Computed values

HfTiSe2Te2 (space group #156), Sb replacing Te (site 1 of 4), 1 in 12 / r2SCAN+D3(BJ) / substitution energy E_sub 1.4 eV
C12H8MoN2O4Zn (space group #11) / r2SCAN+rVV10 (remark: elastically unstable) / second-order elastic constant C44 4.0 GPa / second-order elastic constant C55 18.2 GPa / second-order elastic constant C66 2.0 GPa / second-order elastic constant C15 -3.6 GPa / second-order elastic constant C25 -0.2 GPa / second-order elastic constant C35 7.3 GPa
K3NbO(PO4)2 (space group P21/c) / r2SCAN meta-GGA / E_hull 0.0 meV per atom / cohesive energy Ec 5.36 eV/atom / ρ_calc 3.08 g/cc
SrPt2O6 (space group #162) / r2SCAN meta-GGA / second-order elastic constant C11 203 GPa / second-order elastic constant C12 120 GPa / second-order elastic constant C13 64.7 GPa / second-order elastic constant C33 101 GPa / second-order elastic constant C44 40.0 GPa / second-order elastic constant C15 12.1 GPa
Se53Ge22As14Te11 glass / r2SCAN+rVV10 (remark: a learned potential made the glass; this method failed its lab check; its conductivities tend to be low) / kAF (T = 600 K) 0.141 W/m·K
Na3DyCl6 (space group #14), Cl-site vacancy, site 4e at 0.25 0.69 0.42 / r2SCAN+rVV10 with HSE06 band edges / number of singly occupied orbitals in the +1 charge state 0.00 / number of singly occupied orbitals in the 0 charge state 1 / number of singly occupied orbitals in the -1 charge state 0.00
Ti3Al2O (space group #213) / r2SCAN, Reuss's bound at 300 K / r2SCAN-calculated K_Reuss at room temperature 151.6 GPa
Ce4MoO10 (space group #166) / r2SCAN+U / calculated VBM–CBM gap 1.0 eV